| crystal | symmetry | system | method | result |
|---|---|---|---|---|
| rhombohedral Mg4RhAu2 | No. 166 | - | DFT-r2SCAN | real part of the dielectric constant at a wavelength of 633 nm -9.4; Im(ε) at 633 nm 19 |
| trigonal Sc2ZnGa3 | No. 156 | - | DFT-r2SCAN | average net Bader charge per Sc atom 1.44 e; average net Bader charge per Zn atom -0.56 e; average net Bader charge per Ga atom -0.77 e |
| HfRh3 | Pm-3m | (100) surface, ending in HfRh over 2 Rh and, on the other side, ending in 2 Rh over HfRh | DFT-r2SCAN | average surface formation energy 2.56 J/m^2; mean direction-averaged surface stress (tensile positive) 2.4 N/m |
| hexagonal AlVN2 | No. 194 | (10-10) surface | DFT-r2SCAN | surface energy σ 2.49 J/m^2 |
| monoclinic SrPt2Sb2 | No. 11 | - | DFT-r2SCAN | density 10.2 g/cm³ |
| tetragonal Ba2Au4Zn3In | No. 115 | - | DFT-r2SCAN | shear modulus G 13.6 GPa; Young's modulus (Y) 38.0 GPa; Poisson's ratio (μ) 0.40; density 9.67 g/cm³; modulus of hydrostatic compression 63.6 GPa; universal anisotropy index (5G_V/GR + KV/KR − 6) 2.6 |
| TiSi2 on Si (111), with Be segregated at the interface | - | - | DFT-r2SCAN | specific interfacial energy 1.34 J/m^2 |
| CaY2AgAu2Al3 | Amm2 | - | DFT-r2SCAN | N(EF) with SOC 0.50 per eV per atom |
| BaSO4 | Pnma | - | DFT-r2SCAN | m*h,b 6.5 m0; c-axis hole effective mass 8.4 m0; effective mass of holes in the a direction 21 m0 |
| trigonal YMg3P3 | No. 162 | - | r²SCAN+rVV10 | formation energy from the elements -1.02 eV atom⁻¹ |
| Ba2Ca3Al5Sn | P-6m2 | - | DFT-r2SCAN | ⟨ε2^inter⟩ (800–2500 nm) 32 |
| HfNbRh6 | P4/mmm | - | PET-OMat-S (machine-learned potential) | arithmetic mean of the Voigt and Reuss shear moduli 129.5 GPa; isotropic Young's modulus in the Voigt–Reuss–Hill (VRH) scheme 327.0 GPa; second-order elastic constant C11 422.1 GPa; second-order elastic constant C12 94.59 GPa; second-order elastic constant C13 168.1 GPa; second-order elastic constant C33 354.8 GPa |